Calculated properties

We ran the RPA on the spins' coupling (on r²SCAN+U's orbitals) on Zn$_{3}$MnS$_{4}$ [P$\bar{4}$m2, tetragonal] and found that its RPA ferromagnetic stabilization energy is -72 meV per magnetic atom and its exchange coupling J through a single anion (RPA) is -18.1 meV.

When Ba$_{2}$NiUO$_{6}$ [Fm$\bar{3}$m, cubic] is calculated with the RPA on the spins' coupling (on r²SCAN+U's orbitals) (remark: too small to rank the orders), the RPA ferromagnetic stabilization energy is 2 meV per magnetic atom.